DFT results

crystal  symmetry  method  formation energy [eV/atom]
trigonal IrAl2Si  #164  r2SCAN meta-GGA  -0.55
trigonal Ti2PNCl2  #164  optB86b-vdW  -1.57